We ran DFT-r2SCAN on orthorhombic Co2AuZn3 (No. 65) and found that its net magnetisation is 3.02 μB per formula unit.

We ran r2SCAN+rVV10 on K2CuCl3 (Pnma) and found that its total spin moment is 0.00 μB per formula unit.

We ran DFT-PBE on orthorhombic PdRuOs4 (No. 67) (remark: doubtful; another spin order may be lower) and found that its net moment per formula unit is 1.45 μB.

We ran r2SCAN+rVV10 on orthorhombic K2Sn2O3 (No. 59) and found that its total magnetic moment is 0.00 μB/formula unit.

When orthorhombic CsRbMnF5 (No. 47) is calculated with DFT-r2SCAN (remark: other calculations of this phase find no net moment), the magnetic moment per formula unit is 4.0 μB.

We ran DFT-PBEsol on HfGe2O6 (P-31m) and found that its total spin moment is 0.00 μB per formula unit.

We ran DFT-r2SCAN on orthorhombic YPaIr (No. 62) and found that its magnetic moment is 0.00 μB/formula unit.

We ran r2SCAN+rVV10 on P2O2Te (Pna21) and found that its total magnetic moment is 0.00 μB per formula unit.

We ran r2SCAN+SOC on hexagonal dicobalt silicide (No. 189) and found that its total magnetic moment is 2.03 μB/formula unit.

When Mn2P2As3Cl3 (P31m) is calculated with rev-vdW-DF2 (remark: another spin order may be lower), the total spin moment is 8.67 μB/formula unit.

We ran DFT-r2SCAN on Co5Ni3B7 (Pmm2) and found that its net moment per formula unit is 0.00 μB.

When hexagonal MgVAs2 (No. 194) is calculated with DFT-PBEsol (remark: another spin order may be lower), the total magnetic moment per formula unit is 0.77 μB.

When Mn3Pd (P-6m2) is calculated with DFT-PBEsol (remark: doubtful; another spin order may be lower), the net moment per formula unit is 1.56 μB.

When Ba2PtPuO6 (C2/m) is calculated with r2SCAN+U, the total magnetic moment per formula unit is 2.0 μB.

When orthorhombic IrIn2BiO8 (No. 65) is calculated with DFT-r2SCAN (remark: not the ground state), the net magnetic moment is 2.00 μB/formula unit.

We ran DFT-r2SCAN on trigonal PaHfW (No. 156) and found that its total magnetization per formula unit is 0.00 μB.